Calculated properties

compound	space group	case	method	ΔHf [eV atom⁻¹]	experiment
Te3Se5	Pm-3m, No. 221	-	GGA-PBEsol	0.07	-
BaLi2SiTe4	I-42m, No. 121	-	r²SCAN	-1.06	-
perovskite FeCeO3	-	-	GGA-PBE	-2.41	-
Al5MoWTi	P4/mmm, No. 123	-	PET-OMat-S (machine-learned potential)	-0.17	-
PbZnRh2Li4	I-42d, No. 122	-	GGA-PBE	-0.30	-
CuF2	Pbca, No. 61	-	r²SCAN	-1.82	CuF2 (P21/c): formation enthalpy = -1.86 eV/atom (298 K)
Sn2TlCsTe6	P1, No. 1	-	HSEsol	-0.37	-
InSb	Immm, No. 71	-	r²SCAN	-0.03	InSb (F-43m): formation enthalpy = -30.5 kJ/mol (298.15 K)
In2CdZr4	Cmmm, No. 65	-	r²SCAN	-0.31	-
CuLiF4	I4/mcm, No. 140	-	r²SCAN	-2.10	-
AlGdSi2	P-3m1, No. 164	-	r²SCAN	-0.49	-
Cd3Pd2	P-3m1, No. 164	-	LDA	-0.29	-
ZnHgCa	P-6m2, No. 187	-	r²SCAN	-0.44	-
PdYGe	Imm2, No. 44	-	r²SCAN	-1.03	-
MoLiCs2Cl6	Imm2, No. 44	-	r2SCAN+U+rVV10	-1.91	-
NiY	Cmcm, No. 63	-	r²SCAN	-0.37	-
GaIn2As2Sb	Imm2, No. 44	-	PET-OMat-S+D3(BJ) (machine-learned potential)	-0.15	-
Cs3Sb2I6Cl3	P3m1, No. 156	-	r2SCAN+rVV10	-1.24	-
K2NiOsO6	Fm-3m	-	r2SCAN+U	-1.47	-
TaHfC2	P4/mmm, No. 123	superlattice period 1 + 1	GGA-PBEsol	-0.86	-
Ag2CO3	P21/m	-	r²SCAN	-0.87	formation enthalpy = -506.14 kJ/mol (298 K)
SmSbTe	P4/nmm, No. 129	-	r2SCAN+rVV10	-1.39	-
Rb3MgP3H4O4	P-1, No. 2	-	r²SCAN	-1.41	-
ZrTiGe2	Cmmm	-	vdW-DF-C09	-0.60	-
MnNaAs	P4/nmm, No. 129	-	r²SCAN	-0.68	-
MnCsCl4	P4/mmm, No. 123	-	r2SCAN+U+rVV10	-1.59	-
Ni2CaB2N	I4/mmm, No. 139	-	r²SCAN	-0.74	-
B2AsN	P-4m2, No. 115	-	SCAN	0.00	-
BaRb2S2	P-3m1, No. 164	-	r²SCAN	-1.62	-
Pb2As	P-3m1	-	r2SCAN+rVV10	-0.02	-
SnNb4B4	Immm, No. 71	-	GGA-PBE	-0.55	-
CuBaSi	P63/mmc, No. 194	-	r²SCAN	-0.31	-